{"compound": "SrB2O4 (strontium metaborate)", "space_group": "C2/c, monoclinic", "method": "DFT-r2SCAN", "magnetic moment [μB/formula unit]": 0.00}
{"compound": "Pb3S2F2", "space_group": "I213, cubic", "method": "DFT-r2SCAN", "magnetic moment [μB per formula unit]": 0.00}
{"compound": "alpha-gadolinium sesquisulfide", "method": "TM", "remark": "other calculations of this phase find no net moment", "magnetic moment [μB per formula unit]": 14.0}
{"compound": "FeCo4SiB2", "space_group": "I4/mcm", "method": "DFT-r2SCAN", "total magnetic moment per formula unit [μB]": 0.00}
{"compound": "Sc2Zr3C4", "space_group": "C2/m", "method": "DFT-r2SCAN", "remark": "the magnetic order is undecided", "magnetic moment per formula unit [μB]": 0.50}
{"compound": "rhombohedral yttrium oxyfluoride", "method": "DFT-HSE06", "magnetic moment [μB per formula unit]": 0.00}
{"compound": "Th2Sb2AsS", "space_group": "P21/m, monoclinic", "method": "r2SCAN+rVV10", "total magnetic moment [μB per formula unit]": 0.00}
{"compound": "Mn2Co2PdPt5Ni6", "space_group": "Fmm2, orthorhombic", "method": "DFT-PBEsol", "remark": "another spin order may be lower", "net magnetic moment [μB/formula unit]": 16.93}
{"compound": "Li2Ti4O9", "space_group": "P-3c1, trigonal", "method": "DFT-r2SCAN", "total spin moment per formula unit [μB]": 0.00}
{"compound": "CrTaN2", "space_group": "R-3m, rhombohedral", "method": "DFT-PBEsol", "remark": "other calculations of this phase find no net moment", "net magnetisation per formula unit [μ_B]": 1.73}
{"compound": "Ba3(AsO4)2", "space_group": "R-3m", "method": "DFT-HSE06", "net magnetic moment [μB per formula unit]": 0.00}
{"compound": "NiAs-type CrTe", "space_group": "P63/mmc", "method": "DFT-PBEsol", "net magnetic moment [μB per formula unit]": 3.51}
{"compound": "VInO3", "space_group": "R3c, rhombohedral", "method": "TM", "total magnetic moment [μB/formula unit]": 2.00}
{"compound": "(C2H6)(CH4)(HCl)2(PClF2)", "space_group": "P1", "method": "r2SCAN+rVV10", "net magnetic moment [μB/formula unit]": 0.00}
{"compound": "CeOs2B2C", "space_group": "I4/mmm, tetragonal", "method": "DFT-r2SCAN", "total spin moment per formula unit [μB]": 0.00}
{"compound": "Sr2UZrO6", "space_group": "P21/c, monoclinic", "method": "r2SCAN+U", "remark": "the magnetic order is undecided", "net magnetic moment [μB per formula unit]": 0.00}
{"compound": "Hg2SiTe4", "space_group": "I-4", "method": "r2SCAN+rVV10", "net magnetic moment [μB per formula unit]": 0.00}
{"compound": "ZnCo", "space_group": "Pm-3m, cubic", "method": "DFT-r2SCAN", "total magnetic moment per formula unit [μB]": 1.16}
{"compound": "Mn2OsAl3", "space_group": "P4/mmm, tetragonal", "method": "DFT-HSE06", "remark": "another spin order may be lower", "net moment per formula unit [μB]": 7.75}
{"compound": "Ti2SnN", "space_group": "Cmcm, orthorhombic", "method": "DFT-r2SCAN", "net moment [μB/formula unit]": 0.00}
{"compound": "RbMnScS3", "space_group": "Cmcm, orthorhombic", "method": "DFT-r2SCAN", "magnetic moment per formula unit [μB]": 0.00}
{"compound": "TlBa2Sr2V3O12", "space_group": "P21/m, monoclinic", "method": "DFT-r2SCAN", "magnetic moment [μB/formula unit]": 0.00}
{"compound": "Y3TiO6", "space_group": "C2/m, monoclinic", "method": "r2SCAN+U", "total spin moment [μB/formula unit]": 0.00}
{"compound": "CaMnTiN3", "space_group": "C2/m, monoclinic", "method": "r2SCAN+rVV10", "magnetic moment [μB/formula unit]": 0.00}